Calculated properties

FeNiRh3Sn (I4/mmm) by DFT (r2SCAN) -> total magnetic moment 5.79 μB per formula unit
SrZr2VN5 (P21/c) by DFT (r2SCAN) -> total magnetic moment 0.00 μB per formula unit
BaAuGa (Pnma) by DFT (r2SCAN) -> total magnetic moment 0.00 μB per formula unit
Mn11Sn8 (Pnma) by DFT (r2SCAN) -> total magnetic moment 40.27 μB per formula unit
GaZr3N5 (Pbam) by DFT (r2SCAN) -> total magnetic moment 0.00 μB per formula unit
Ti5Mo2Zn2C6 (P-3m1) by DFT (r2SCAN) -> total magnetic moment 0.00 μB per formula unit
marcasite CrSb2 by LDA (VWN) (remark: not the ground state) -> total magnetic moment 2.00 μB per formula unit
K4CaAl2H12 (R-3m) by DFT (r2SCAN) -> total magnetic moment 0.00 μB per formula unit
YV5Co3 (I4/mmm) by DFT (r2SCAN) -> total magnetic moment 2.04 μB per formula unit
Gd6NiSb2 (P-62m) by DFT-PBE -> total magnetic moment 46.64 μB per formula unit
V14GaBi (F23) by DFT-PBEsol -> total magnetic moment 0.00 μB per formula unit
K3MnCrO8 (R3m) by DFT (r2SCAN) -> total magnetic moment 0.00 μB per formula unit
K2Ga3 (I4/mmm) by r²SCAN+rVV10 -> total magnetic moment 0.00 μB per formula unit
W2Co3Si Laves phase by DFT (r2SCAN) -> total magnetic moment 0.8 μB per formula unit
ZnFe3O2(PO4)2 (P21/m) by r²SCAN+U -> total magnetic moment 0.00 μB per formula unit
Ge4S7F2 (C2) by r²SCAN+rVV10 -> total magnetic moment 0.00 μB per formula unit
Pb3O4 (C2/m) by r²SCAN+rVV10 -> total magnetic moment 0.00 μB per formula unit
cubic Laves phase ZrCo2 by DFT (r2SCAN) -> total magnetic moment 2.03 μB per formula unit
Fe2CoP (I-4) by DFT (r2SCAN) -> total magnetic moment 6.06 μB per formula unit
Rb2Mo3O10 (C2/c) by DFT (r2SCAN) -> total magnetic moment 0.00 μB per formula unit
YTiCl6 (Fm-3m) by SCAN+rVV10 (remark: another spin order may be lower) -> total magnetic moment 1.00 μB per formula unit
CeBiOS2 (P4/nmm) by r²SCAN+rVV10 (remark: the magnetic order is undecided) -> total magnetic moment 0.79 μB per formula unit
thortveitite-type Yb2Si2O7 by DFT (r2SCAN) -> total magnetic moment 0.00 μB per formula unit
Y3Ni2Ga9 (Immm) by DFT (r2SCAN) -> total magnetic moment 0.00 μB per formula unit
RbB6 (Pm-3m) by DFT (r2SCAN) -> total magnetic moment 0.00 μB per formula unit
HfNi6Be6 (C2/m) by DFT (r2SCAN) -> total magnetic moment 0.00 μB per formula unit
Y3C2 (P-3m1) by DFT (r2SCAN) -> total magnetic moment 0.00 μB per formula unit
GeCr2VSe4S2 (P1) by DFT-PBEsol (remark: another spin order may be lower) -> total magnetic moment 7.25 μB per formula unit
Ta2Nb2P3S (P-6m2) by DFT (r2SCAN) -> total magnetic moment 0.00 μB per formula unit
La7Ga16ZrO36 (P1) by HSEsol (remark: the magnetic order is undecided) -> total magnetic moment 1.00 μB per formula unit
CsMnPuCl6 (P312) by r²SCAN+U+rVV10 -> total magnetic moment 0.00 μB per formula unit
Cu3Ga3SiSe8 (P-4) by DFT (r2SCAN) -> total magnetic moment 0.00 μB per formula unit